Within r²SCAN+DMFT at 600 K with J = 0.9 eV and a fixed double counting, TiNbMn4 (P6_3mc) (j: 0.9, double counting: fixed, bands: r2scan, kelvin: 600) is found to have a magnetic ions' share of the states at the poorer edge of the gap by DMFT, taken as 0 if there is no gap or a wide band sets it of 0.00 %.
Y2AgZn5 (Cmcm) was studied in DFT (r2SCAN), where its interband ε2 (3 eV) equals 7.5 and its interband ε2 (5 eV) equals 6.8.
SrMg2AuGa (I4mm) was studied in DFT-PBEsol, where its density of states within about 0.4 eV of the Fermi level equals 0.576 states/eV per atom.
PtPoBr2 (P2_1/m) was studied in r²SCAN+rVV10, where its mean Bader basin volume (Pt) equals 21.5 Å³, its mean Bader basin volume (Po) equals 24.6 Å³ and its mean Bader basin volume (Br) equals 30.6 Å³.